Simulation summary

r2SCAN+rVV10 predicts that cubic Cs2TeBr6(100) on top of tetragonal BaSrTi2O6(110) [perovskite (100)] has a work of separation of 0.21 J/m², a shortest distance across of 3.23 Å and an interface dipole of 0.48 eV.
r2SCAN+rVV10 gives hexagonal Be(0001) on top of monoclinic V2O5(001) (remark: this method failed a lab check: work of separation) a work of separation of 2.49 J/m².
r2SCAN+rVV10 predicts that Fm-3m PbS(100) on Fm-3m PbSe(100) has a work of separation of 0.717 J/m², a shortest distance across of 2.99 Å and an interface dipole of 0.0441 eV.
r2SCAN+rVV10 gives hexagonal Nb2AlC(0001) on top of B1 MgO(100) (remark: this method failed a lab check: work of separation) a work of separation of 0.93 J/m².
r2SCAN+rVV10 predicts that tetragonal FePd(101) on top of tetragonal FePt(101) has a work of separation of 4.16 J/m², a shortest distance across of 2.62 Å and a contact potential of -0.111 eV.
r2SCAN+rVV10 gives monoclinic TaS3(10-1) on top of monoclinic TaTe2(20-1) a work of separation of 0.32 J/m², a shortest distance across of 3.23 Å and a contact potential of -0.06 eV.
r2SCAN+rVV10 predicts that I41/a SrWO4(001) on Pnma GeSe(001) has a work of separation of 0.27 J/m², a shortest distance across of 2.90 Å and an interface dipole of 0.12 eV.
r2SCAN+rVV10 predicts that tetragonal MoO2(101) on top of body-centered cubic V(110) has a work of separation of 4.79 J/m² and a shortest distance across of 1.96 Å.
r2SCAN+rVV10 gives hexagonal YSi2(10-10) on top of rhombohedral Ni3S2(10-11), coincidence cell 2 a work of separation of 1.52 J/m², a shortest distance across of 2.22 Å and a contact potential of -0.142 eV.
r2SCAN+rVV10 gives cubic Laves phase YRh2(111) on top of orthorhombic Zr3AlN(010) a work of separation of 4.07 J/m², a shortest distance across of 2.32 Å and a contact potential of -0.52 eV.
r2SCAN+rVV10 predicts that tetragonal Mo5Ge3(100) on top of tetragonal Ba4As2O(001) (remark: this method failed a lab check: work of separation) has a work of separation of 1.25 J/m².
r2SCAN+rVV10 predicts that R-3 CaSnO3(10-14) on Fm-3m CaS(100), fit 2 has a work of separation of 0.827 J/m², a shortest distance across of 2.14 Å and an interface dipole of 0.426 eV.
r2SCAN+rVV10 predicts that Pnma Sr2Sn(001) on Fm-3m Xe(100) has a work of separation of 0.136 J/m², a shortest distance across of 3.65 Å and an interface dipole of 0.523 eV.
r2SCAN+rVV10 predicts that tetragonal SnF4(001) on top of tetragonal CuInSe2(110) has a work of separation of 0.387 J/m², a shortest distance across of 2.29 Å and an interface dipole of 1.85 eV.
r2SCAN+rVV10 gives tetragonal ZnGa2Se4(001) on top of PbFCl-type LaSF(001) a work of separation of 1.02 J/m², a shortest distance across of 2.37 Å and an interface dipole of 1.11 eV.
r2SCAN+rVV10 gives CoAl(110) in contact with Pb-terminated PbTiO3(100) (remark: the interface didn't stay intact; this method failed its lab check) a work of separation of 0.80 J/m², a work of adhesion (at most twice the metal's surface energy) of 0.80 J/m² and a contact angle of 134 degrees.
r2SCAN+rVV10 predicts that tetragonal NbO2(100) on top of hexagonal Si3N4(11-20) has a work of separation of 2.64 J/m², a shortest distance across of 1.59 Å and an interface dipole of -1.54 eV.
r2SCAN+rVV10 predicts that monoclinic ScTaO4(110) on top of cubic LiCl(100) has a work of separation of 0.627 J/m², a shortest distance across of 1.90 Å and an interface dipole of -0.709 eV.
r2SCAN+rVV10 gives hexagonal YSi2(10-10) on top of cubic BAs(110) (remark: this method failed a lab check: work of separation) a work of separation of 1.29 J/m².
r2SCAN+rVV10 gives Cmcm FeAl6(111) on Ibam Ba2ZnSb2(010) (remark: this method failed a lab check: work of separation) a work of separation of 0.94 J/m².
r2SCAN+rVV10 gives cubic MgSe(100) on top of rhombohedral Sb2Te3(0001) a work of separation of 0.316 J/m², a shortest distance across of 3.40 Å and an interface dipole of 0.0269 eV.
r2SCAN+rVV10 predicts that Fm-3m Pt(100) on Fm-3m MgO(100) (remark: this method failed a lab check: work of separation) has a work of separation of 1.09 J/m².
r2SCAN+rVV10 predicts that cubic ScAl3(100) on top of trigonal SrMg2Sb2(0001) (remark: this method failed a lab check: work of separation) has a work of separation of 1.23 J/m².
r2SCAN+rVV10 predicts that cubic NdB6(111) on top of hexagonal WC(11-20) has a work of separation of 3.38 J/m², a shortest distance across of 1.65 Å and a contact potential of -0.64 eV.
r2SCAN+rVV10 predicts that tetragonal Nb3Si(100) on top of TaN(10-11) [P-62m] has a work of separation of 4.04 J/m², a shortest distance across of 1.87 Å and a contact potential of -0.52 eV.
r2SCAN+rVV10 gives Au(111) in contact with C49-type TiSi2(001) a work of separation of 2.48 J/m², a work of adhesion (at most twice the metal's surface energy) of 2.45 J/m², a contact angle of 0 degrees and a spacing of 1.91 Å.
r2SCAN+rVV10 gives α-V3S(110) on top of chalcopyrite AgInTe2(001) (remark: this method failed a lab check: work of separation) a work of separation of 1.62 J/m².
r2SCAN+rVV10 predicts that orthorhombic YGe(111) on top of cubic CaO(100) (remark: this method failed a lab check: work of separation) has a work of separation of 0.871 J/m².
r2SCAN+rVV10 predicts that rhombohedral Ni3Se2(10-11) on top of cubic ScPt3(110) has a work of separation of 2.36 J/m², a shortest distance across of 2.41 Å and a contact potential of -0.200 eV.
r2SCAN+rVV10 gives Fd-3m NdPt2(110) on P-3m1 Ag2F(10-10) a work of separation of 2.75 J/m², a shortest distance across of 2.23 Å and a contact potential of -1.99 eV.
r2SCAN+rVV10 gives monoclinic AlGa3N4(010) [wurtzite (11-20)] on top of tetragonal CuGaSe2(103) a work of separation of 0.774 J/m², a shortest distance across of 1.94 Å and an interface dipole of -0.765 eV.
r2SCAN+rVV10 gives L12 TmIn3(110) on top of orthorhombic SrHfO3(001) (remark: this method failed a lab check: work of separation) a work of separation of 1.69 J/m².